DFT results

defect chalcopyrite zinc aluminum selenide, missing Se atom (VSe), in the growth that favours it most
functional: r2SCAN with HSE06 band edges
formation energy with Fermi level at valence band top (charge +2): -0.74 eV
formation energy with Fermi level at valence band top (charge +1): 0.82 eV
formation energy with Fermi level at valence band top (charge 0): 1.80 eV

Ru2Ge3 (Pbcn), Ge-site N (NGe), site 8d at 0.07 0.22 0.96, in the growth that favours it most
functional: r2SCAN with HSE06 band edges
formation energy with Fermi level at valence band top (charge +1): 3.59 eV
formation energy with Fermi level at valence band top (charge -1): 4.45 eV

BiCuW2O8 (P-1), Cu on Bi's site, in the growth that favours it most
functional: r2SCAN with HSE06 band edges
remark: further charges may be stable
formation energy with Fermi level at valence band top (charge -1): 1.29 eV
formation energy with Fermi level at valence band top (charge -2): 2.20 eV

Mg2TiO4 (P4122), Mg vacancy, site 4a at 0 0.25 0, in the growth that favours it most
functional: r2SCAN with HSE06 band edges
formation energy with Fermi level at valence band top (charge +3): 1.50 eV
formation energy with Fermi level at valence band top (charge +2): 2.12 eV
formation energy with Fermi level at valence band top (charge +1): 3.17 eV
formation energy with Fermi level at valence band top (charge -1): 5.32 eV
formation energy with Fermi level at valence band top (charge -2): 7.18 eV